## La2ZnPtO6 in P21/c, Al on Zn's site
hybrid DFT (HSE06) results
(+/0) CTL above the VBM: 2.45 eV
(+/0) CTL below the CBM: 0.90 eV
(0/-) CTL above the VBM: 2.59 eV
(0/-) CTL below the CBM: 0.75 eV

## tetragonal SrTiO3 in I4/mcm, Mg on Ti's site next to a vacancy of Sr
hybrid DFT (HSE06) results
remark: sensitive to the host's soft mode; the perfect host can distort, which the reference lacks; the host may rearrange around Mg_Ti–v_Sr(0); Mg_Ti–v_Sr(-4) may not be converged
(0/4-) CTL above the VBM: 0.85 eV

## cesium silver hafnium telluride (CsAgHfTe3) in P21/m, no. 11, Hf on the Ag site
DD-RSH-CAM results
(3+/2+) CTL above the VBM: 0.14 eV
(3+/2+) CTL below the CBM: 0.82 eV
(2+/+) CTL above the VBM: 0.33 eV
(2+/+) CTL below the CBM: 0.63 eV
(+/0) CTL above the VBM: 0.85 eV
(+/0) CTL below the CBM: 0.11 eV

## scandium tungsten oxide (Sc6WO12) in R-3, no. 148, substitutional Mn impurity at the Sc site
hybrid DFT (HSE06) results
remark: further charges may be stable
(2+/+) CTL above the VBM: 0.17 eV
(2+/+) CTL below the CBM: 4.49 eV
(+/0) CTL above the VBM: 1.53 eV
(+/0) CTL below the CBM: 3.13 eV
(0/-) CTL above the VBM: 2.94 eV
(0/-) CTL below the CBM: 1.71 eV

## CdSnSbP in Cc, no. 9, substitutional In impurity at the Cd site
hybrid DFT (HSE06) results
(+/0) CTL above the VBM: 0.59 eV
(+/0) CTL below the CBM: 0.00 eV

## baddeleyite-type hafnium(IV) oxide, substitutional Ba impurity at the Hf site paired with a substitutional Nb impurity at the Hf site
hybrid DFT (HSE06) results
(-/2-) CTL above the VBM: 4.26 eV
(-/2-) CTL below the CBM: 1.43 eV
(2-/3-) CTL above the VBM: 5.06 eV
(2-/3-) CTL below the CBM: 0.63 eV

## hafnium iodide (HfI4) in C2/c, no. 15, interstitial Li atom
r2SCAN+rVV10 with HSE06 band edges results
remark: further charges may be stable
(+/0) CTL above the VBM: 2.13 eV
(+/0) CTL below the CBM: 0.73 eV

## Ge3F8 in P21/c, O on F's site, site 4e at 0.02 0.56 0.36
r2SCAN+rVV10 with HSE06 band edges results
(0/-) CTL above the VBM: 2.38 eV
(0/-) CTL below the CBM: 3.50 eV